PET-MAD-S 1.6 (machine-learned potential) gives ordered PbS$_{0.5}$Se$_{0.5}$ (R-3m, rhombohedral) a unit cell volume (hexagonal axes) of 1351 Å³ and a number of atoms in the cell of 48.

PBEsol predicts that orthorhombic GaNdO$_3$ has a unit cell volume of 228.3 Å³, a number of atoms in the cell of 20 and a volume per atom of 11.42 Å³.

r²SCAN+D3(BJ) predicts that SbSe2 (R-3m) has a unit cell volume (hexagonal axes) of 478.2 Å³ and a number of atoms in the cell of 18.

r²SCAN+rVV10 predicts that ZnNa$_2$SiS$_4$ (Pc, monoclinic) has a unit cell volume of 341.1 Å³, a number of formula units Z of 2 and a volume per atom of 21.32 Å³.